TaOsCu2O6 in R-3, #148 / r2SCAN+U / m_net per magnetic atom (spins free to rotate): 0.00 μ_B
manganese monoxide in Pca21, #29 / r2SCAN+U / m_net per magnetic atom (spins free to rotate): 0.00 μ_B